## xenotime ErPO4
r2SCAN meta-GGA results
optical dielectric constant: 3.12
ε_ion: 5.33
refr. index: 1.77
optical anisotropy Δn: 0.095
reflectivity below the band gap: 0.077
high-frequency polarizability α∞: 6.89 Å³ per formula unit
expt.: refractive index = 1.852 (at 589 nm, along c)

## Al2Ca3P4 [No. 15], electrons
HSE06 + SOC results
Seebeck coefficient (1e+18 cm⁻³ doping, 600 K): -580 uV/K
Seebeck coefficient (1e+19 cm⁻³ doping, 600 K): -383 uV/K
Seebeck coefficient (1e+20 cm⁻³ doping, 600 K): -199 uV/K
Seebeck coefficient (1e+21 cm⁻³ doping, 600 K): -102 uV/K

## Cu6Ni [No. 148]
HSE06 hybrid DFT results
calculated bandgap: 0.00 eV

## Ir2BaB2 [No. 139], holes
r²SCAN + SOC results
remark: The undoped crystal's own electrons and holes change the coefficient by 10 μV/K or more up to 10²¹ per cm³ at 300 K, up to 10²¹ at 600 K and up to 10²¹ at 900 K, and the second set's often at heavier doping and lower temperature too. Those values hang on the overlap, and on giving electrons and holes the same relaxation time. r2SCAN can close a real gap. HSE06 gives these bands no gap
Seebeck coefficient (1e+18 cm⁻³ doping, 300 K): 5 uV/K
Seebeck coefficient (1e+19 cm⁻³ doping, 300 K): 5 uV/K
Seebeck coefficient (1e+20 cm⁻³ doping, 300 K): 5 uV/K
Seebeck coefficient (1e+21 cm⁻³ doping, 300 K): 4 uV/K

## Zr8CuAl2 [P4/mmm]
r2SCAN meta-GGA results
reflectance dip wavelength: 420 nm
dip reflectance: 51 %

## MnCu2K2Cl6 [No. 12]
HSE06 hybrid DFT results
calculated bandgap: 3.63 eV

## RhPt3B [Immm]
r2SCAN meta-GGA results
imaginary dielectric function ε2 (interband only) at 3 eV: 10
imaginary dielectric function ε2 (interband only) at 5 eV: 7.5

## Na2Cu(AsO4)(CO3) [P21/m]
HSE06 hybrid DFT results
calculated bandgap: 2.45 eV